When CH₈N₁₀ (P1̄, No. 2) is calculated with r²SCAN+rVV10, the distance to the next valence band is 0.02 eV.
When Ca(SCN)₂·4H₂O (P3₂21, No. 154) is calculated with r²SCAN+rVV10, the distance to the next valence band is 0.00 eV.
When C₄H₈Cl₃GaO (P2₁/m, No. 11) is calculated with r²SCAN+rVV10, the distance to the next valence band is 0.00 eV.
When Sr₃As₄ (Fdd2, No. 43) is calculated with r²SCAN+rVV10, the distance to the next valence band is 0.11 eV.
We ran r²SCAN+rVV10 on Ac3SbN2 (Cmcm) and found that its distance to the next valence band is 0.11 eV.
When Y₅AgS₈ (I4̄, No. 82) is calculated with r2SCAN, the distance to the next valence band is 0.69 eV.
We ran r²SCAN+rVV10 on UOBr4 (I4/m) and found that its distance to the next valence band is 0.12 eV.
We ran r²SCAN+rVV10 on K₂NaScAs₂ (Ibam, No. 72) and found that its distance to the next valence band is 0.66 eV.
When KSbS₂ (C2/c, No. 15) is calculated with r²SCAN+rVV10, the distance to the next valence band is 0.55 eV.
When CsTmZnS3 (Cmcm) is calculated with r²SCAN+rVV10, the distance to the next valence band is 0.03 eV.
We ran r²SCAN+rVV10 on C₂₈H₃₂N₂O₄S₄ (P1̄, No. 2) and found that its distance to the next valence band is 0.03 eV.
We ran r2SCAN on CaSeO₄ (Cmce, No. 64) and found that its distance to the next valence band is 0.00 eV.
When Tl₂TeBr₆ (P4/mnc, No. 128) is calculated with r²SCAN+rVV10, the distance to the next valence band is 0.00 eV.
When Na₂Pb₂(CO₃)₃ (Amm2, No. 38) is calculated with r2SCAN, the distance to the next valence band is 0.46 eV.
We ran r²SCAN+rVV10 on AgHgTeI (R3m) and found that its distance to the next valence band is 0.00 eV.
We ran r2SCAN on YVCo₂Sb₂ (Pmn2₁, No. 31) and found that its distance to the next valence band is 0.00 eV.
We ran r²SCAN+rVV10 on K₂ThGeTe₄ (P2/m, No. 10) and found that its distance to the next valence band is 0.20 eV.
We ran r²SCAN+rVV10 on Sr₂SnS₄ (Pnma, No. 62) and found that its distance to the next valence band is 0.00 eV.
We ran r²SCAN+rVV10 on KInS₂ (C2/c, No. 15) and found that its distance to the next valence band is 0.00 eV.
When C₁₅H₁₃FN₂O₃ (P1̄, No. 2) is calculated with r²SCAN+rVV10, the distance to the next valence band is 0.06 eV.
When C6H8CdCl2N2 (P21/m) is calculated with r²SCAN+rVV10, the distance to the next valence band is 0.19 eV.
We ran r²SCAN+rVV10 on C14H14Cl2HgN2O (P-1) and found that its distance to the next valence band is 0.30 eV.
When Lu₂SiAt₂ (R3̄m, No. 166) is calculated with r²SCAN+rVV10, the distance to the next valence band is 0.00 eV.
When (NH₄)₂S₅ (P2₁/c, No. 14) is calculated with r²SCAN+rVV10, the distance to the next valence band is 0.00 eV.